{"formula": "GdSeO3Cl", "sg": "Pnma", "case": "(010) surface, 10.5 Å film", "xc": "HISS", "magnetization M [μ_B/atom]": 1.17}
{"formula": "copper pyrovanadate", "sg": "P1̄, triclinic", "xc": "r²SCAN", "avg. Bader vol. (Cu) [Å3]": 10.0, "avg. Bader vol. (V) [Å3]": 7.5, "avg. Bader vol. (O) [Å3]": 14.1}
{"formula": "Zr₂Pt₂GaBi", "sg": "I4̄2d, tetragonal", "case": "substitutional tin impurity at the bismuth site (SnBi)", "xc": "r²SCAN with HSE06 band edges", "acceptor ionization energy (0/-) [eV]": 0.04, "E_CBM - E(0/-) [eV]": 1.21}
{"formula": "Ga₂AsP(112) [zincblende (110)] on InGaP₂(100) [zincblende (110)], coincidence cell 4", "xc": "r²SCAN+rVV10 with HSE06 band edges", "remark": "not checked against measurements", "VBM of Ga₂AsP relative to InGaP₂ [eV]": 0.18, "CBM of Ga₂AsP relative to InGaP₂ [eV]": 0.16}
{"formula": "Lu₆IrO₁₂", "sg": "R3̄, rhombohedral", "xc": "r²SCAN", "dω/dP of the highest-frequency phonon [cm-1/GPa]": 4.3, "mode Grüneisen parameter γ of the highest optical phonon": 0.99, "γ_min for phonon modes with ω ≥ 50 cm-1": 0.86, "modulus of volume elasticity [GPa]": 165}
{"formula": "K₃Cr₂UTe₆", "sg": "C2/m, monoclinic", "xc": "r²SCAN+rVV10", "energy above hull (E_hull) [meV/atom]": 29, "cohesive energy (E_coh) [eV per atom]": 3.53, "mass density [g/cm3]": 5.37, "spin-orbit-corrected formation energy per atom [eV per atom]": -0.918}
{"formula": "La₃Pd₃Al₈", "sg": "C2/m, monoclinic", "xc": "r²SCAN", "elastic stiffness C46 [GPa]": -6.8}
{"formula": "MgSbSe₂Br", "sg": "C2/m, monoclinic", "xc": "r²SCAN + SOC", "valence-band spin-splitting energy [meV]": 0.00, "valence-band spin-splitting coefficient α [eV Å]": 0.00, "spin-orbit-induced spin splitting in the conduction band [meV]": 0.00, "spin-splitting coefficient α_CB [eV Å]": 0.00}
{"formula": "HfTeO4", "sg": "Pna21", "xc": "r²SCAN", "shear modulus μ [GPa]": 53, "modulus of elasticity [GPa]": 135}
{"formula": "Ca(O₂)Cl₂", "sg": "C2/m, monoclinic", "xc": "r²SCAN+rVV10", "formation energy per atom [eV per atom]": -1.69, "observed": "Ca(O2)Cl2 (phase not stated): formation enthalpy = -178.6 kcal/mol (298 K)"}
{"formula": "Li₄SnGeO₆", "sg": "C2, monoclinic", "xc": "r²SCAN", "formation energy per atom [eV per atom]": -2.09}
{"formula": "La₄SbP₂Se", "sg": "P2/m, monoclinic", "xc": "r²SCAN+rVV10", "plasma energy [eV]": 3.20, "√⟨v_F²⟩ [×10⁵ m/s]": 6.44, "ρ_0 × λ [×10⁻¹⁶ Ω m²]": 31.0, "smallest intraband plasma frequency [eV]": 3.12, "highest plasma frequency ω_p in any direction [eV]": 3.25, "resistivity scaling figure of merit ρλ for the best axis [×10⁻¹⁶ Ω m²]": 30.4}